At the r²SCAN+rVV10 level, rhombohedral perovskite CsGeI3 shows an electron occupation of the 5p subshell per cesium atom of 6.0, a barycentre of the filled part of the Cs 5p band referenced to the valence band edge E_v of -8.79 eV, an electron occupation of the 4s subshell per germanium atom of 1.9, a barycentre of the filled part of the Ge 4s band referenced to the valence band edge E_v of -7.44 eV, an electron occupation of the 4p subshell per germanium atom of 2.0 and an electron occupation of the 5p subshell per iodine atom of 5.3. At the DFT (r2SCAN) level, LaNi4Cu in P-6m2 shows an electron occupation of the 5d subshell per lanthanum atom of 2.5, a mean energy of the filled lanthanum 5d states measured from the Fermi level of -2.98 eV, an electron occupation of the 4f subshell per lanthanum atom of 0.3, a mean energy of the filled lanthanum 4f states measured from the Fermi level of -1.95 eV, an electron occupation of the 3d subshell per nickel atom of 8.9 and a mean energy of the filled nickel 3d states measured from the Fermi level of -1.81 eV. According to DFT (r2SCAN), the Ag-Al compound Ag4Al5 in No. 2 has an electron occupation of the 4d subshell per silver atom of 9.7, a mean energy of the filled silver 4d states measured from the Fermi level of -5.76 eV, an electron occupation of the 3p subshell per aluminum atom of 2.3 and a mean energy of the filled aluminum 3p states measured from the Fermi level of -4.21 eV. According to DFT (r2SCAN), the yttrium platinum silicide YPt2Si2 in No. 139 has an electron occupation of the 4d subshell per yttrium atom of 2.1, a mean energy of the filled yttrium 4d states measured from the Fermi level of -3.00 eV, an electron occupation of the 5d subshell per platinum atom of 9.0, a mean energy of the filled platinum 5d states measured from the Fermi level of -4.36 eV, an electron occupation of the 3p subshell per silicon atom of 3.0 and a mean energy of the filled silicon 3p states measured from the Fermi level of -4.48 eV.